DFT results

Compound, Symmetry, Theory, Result
KTlReBr6, P-31c, r2SCAN+rVV10, unit cell volume (Z = 2) 622.8 Å³
ordered Ba0.5Sr0.5TiO3, R3m, DFT (PBEsol), unit cell volume (hexagonal axes) 367.1 Å³; number of atoms in the cell 30
AlMgCuSe3, Cm, r2SCAN meta-GGA, unit cell volume 277.2 Å³; number of formula units Z 2; volume per atom 23.10 Å³
Zn2Mg2CdSe5, R3m, HSE06 hybrid DFT, unit cell volume (hexagonal axes) 766.9 Å³; number of formula units Z 3; volume per atom 25.56 Å³
Ga2InAlO6, P31, MACE-MPA-0 (machine-learned potential), unit cell volume 446.6 Å³; number of formula units Z 3
cubic perovskite CsGeCl3, -, r2SCAN+rVV10, unit cell volume 143.4 Å³; number of atoms in the cell 5; volume per atom 28.68 Å³
ordered In0.4Ga0.4Al0.2P, R3m, PET-OMat-S (machine-learned potential), unit cell volume (hexagonal axes) 691.1 Å³; number of atoms in the cell 30
AuRuTi2, P4/mmm, r2SCAN+SOC, unit cell volume 62.69 Å³; number of atoms in the cell 4
Al5Nb2ZrMgSc, R-3m, r2SCAN meta-GGA, "unit cell volume (hexagonal axes, Z = 6) 1069 Å³"
GaAgZn2Ba, I4mm, HSEsol, unit cell volume 222.1 Å³; number of formula units Z 2
GeSi2C2Sn, I-4m2, r2SCAN meta-GGA, unit cell volume 185.3 Å³; number of formula units Z 2; volume per atom 15.44 Å³
ordered HfSi0.5Ge0.5O4, Imm2, LAK, unit cell volume (24 atoms) 255.9 Å³